Simulation summary

compound  symmetry  system  functional  remark  result
Na3SbSe4  I-42m  -  DFT-r2SCAN  without LO-TO splitting  highest-frequency Γ mode without LO–TO splitting 251 cm^-1
ScRu2Si  P4/mmm  -  DFT-r2SCAN  -  worst-axis resistivity scaling figure of merit ρ0 × λ 11.6 ×10⁻¹⁶ Ω m²
Sr3Ni6As2P4  Immm  -  DFT-r2SCAN  -  unscreened plasma energy of the conduction electrons 4.09 eV; smallest eigenvalue of the unscreened plasma frequency tensor 2.99 eV; energy of the lowest-lying plasmon 16.09 eV; −ε1/ε2 at 633 nm 0.41; solar-weighted absorptance of an optically thick sample 42 %; light transmittance τv of a 10 nm layer 53 %
MgGa2SnN4  Pmm2  -  DFT-HSE06  -  median ħω of optical transitions 8.172 eV; configurational energy (I-42m ordering taken as zero) 46.71 meV atom⁻¹
Hf3Co2Ni3  P-62m  -  AM05  -  average DOS within approximately ±0.2 eV of the Fermi level 0.702 states/eV per atom
B20 NiSi  P213  +1.2% uniaxial strain along [001]  DFT-PBEsol  -  frequency of the lowest Γ-point optical mode (negative values denote imaginary frequencies) 105.7 cm^-1
CsMgGaF6  Imma  -  DFT-r2SCAN  -  computed direct gap Eg^dir 6.90 eV
Ca2TiRuO6  P21/c  -  DFT-r2SCAN  -  cell volume per atom 11.2 A^3/atom
SrAg4Bi  F-43m  -  DFT-r2SCAN  -  free-carrier plasma frequency 3.85 eV; √⟨v_F²⟩ 6.49 ×10⁵ m/s; interconnect figure of merit ρλ 21.9 ×10⁻¹⁶ Ω m²
BaAgSF  P4/nmm  point defect Ba(Ag)  DD-RSH-CAM  further charges may be stable  (+1/-1) thermodynamic transition level above the valence band edge 3.09 eV; (+1/-1) thermodynamic transition level below the conduction band edge 0.27 eV
SrNi3Sn2  C2/m  -  DFT-r2SCAN  -  volume-normalized absorption cross section of a small nanosphere in water (400–700 nm) 27 μm²/μm³; volume-normalized absorption cross section of a small nanosphere in water (700–1350 nm) 7.0 μm²/μm³
In4Se3S  R3m  -  PET-MAD-S 1.6+D3(BJ) (machine-learned potential)  -  frequency of the lowest Γ-point optical mode (negative values denote imaginary frequencies) 19.58 cm^-1
AgInSiS4  I-4  at a temperature of 600 K  DFT-r2SCAN  -  frequency at 50% cumulative lattice thermal conductivity for 100 nm grains 30 cm^-1; frequency at 90% cumulative lattice thermal conductivity for 100 nm grains 83 cm^-1
NbMo2  I4/mmm  (110) facet, slab thickness = 13.4 Å  HISS  -  computed E_gap 0.00 eV
YMnTiO4F  Pnma  -  DFT-HSE06  -  maximum atomic magnetic moment μ_max 4.18 μB; saturation magnetisation μ_0M_s 0.00 T; energy by which FM order is favored over the best competing order -16 meV per magnetic atom
Ni4Pt5  I4/mmm  (109) facet  r2SCAN+rVV10  -  surface energy σ 2.14 J/m2